compound & space group & theory & remark & result \\
\hline
Mg₄TaNbO₉ & #158 & r²SCAN & - & cell volume V (30 atoms) 321.9 Å³ \\
VMo₂Mn & #216 & GGA-PBEsol & - & cell volume V (Z = 4) 215.4 Å³ \\
Li₃Cl₂At & #44 & OFR2 & - & cell volume V (Z = 2) 288.6 Å³ \\
ScGaAl2N4 & P-42m & PET-MAD-S 1.6 (machine-learned potential) & - & cell volume V 93.09 Å³; number of formula units Z 1; volume per atom 11.64 Å³ \\
C15 GdRh₂ & - & r2SCAN+D3 & - & cell volume V 419.0 Å³; number of atoms in the cell 24 \\
BaCa3 & Fm-3m & PBE+SOC & - & cell volume V 740.2 Å³; number of formula units Z 4; volume per atom 46.26 Å³ \\
IrSn₈ & #189 & AM05 & - & cell volume V 224.9 Å³; number of formula units Z 1 \\
HfZrO & #10 & r²SCAN & - & cell volume V (Z = 2) 93.39 Å³ \\
NaInS2 & P-3m1 & GGA-PBEsol & - & cell volume V 83.59 Å³; number of formula units Z 1 \\
Mn₂FeAl & #216 & PET-OMat-S (machine-learned potential) & - & cell volume V (Z = 4) 187.2 Å³ \\
MoCu₂Co & #63 & MACE-MPA-0 (machine-learned potential) & - & cell volume V (16 atoms) 200.5 Å³; volume per atom 12.53 Å³ \\
RbFeBrCl₂ & #140 & r²SCAN & - & cell volume V 519.6 Å³; number of formula units Z 4 \\
SrPd₂Sb & #166 & revTPSS & - & cell volume V (hexagonal axes, 12 atoms) 280.9 Å³; volume per atom 23.41 Å³ \\
ScWMn4 & F-43m & r²SCAN & - & cell volume V (Z = 4) 354.2 Å³ \\
MgZnGeSiO₆ & #146 & rigid-ion Morse (force field) & - & cell volume V (hexagonal axes) 284.3 Å³; number of atoms in the cell 30 \\
Sr₃InO & #221 & vdW-DF3-opt2 & - & cell volume V (5 atoms) 137.6 Å³; volume per atom 27.53 Å³ \\
W2Ti2C3Si & P-3m1 & PET-OMAD-S (machine-learned potential) & - & cell volume V (Z = 2) 180.4 Å³ \\
FeCo₂Pt₅Ni₂ & #10 & GGA-PBEsol & - & cell volume V 130.2 Å³; number of formula units Z 1 \\
CsRb₂UF₆ & #146 & r2SCAN+U & - & cell volume V (hexagonal axes) 729.0 Å³; number of atoms in the cell 30; volume per atom 24.30 Å³ \\
Co₂AgSb₄ & #166 & PET-OMat-S (machine-learned potential) & - & cell volume V (hexagonal axes) 431.4 Å³; number of formula units Z 3 \\
Ta₆Ni₆C & #227 & GGA-PBE & - & cell volume V 1403 Å³; number of formula units Z 8 \\
CaY3C6 & R3c & r²SCAN & - & cell volume V (hexagonal axes, Z = 6) 861.6 Å³ \\
PbHfO₃ & #161 & SevenNet-0 (machine-learned potential) & - & cell volume V (hexagonal axes) 432.0 Å³; number of atoms in the cell 30 \\
Sb2FeGaO6 & R3 & MACE-MPA-0 (machine-learned potential) & not the ground state & cell volume V (hexagonal axes, Z = 3) 405.4 Å³ \\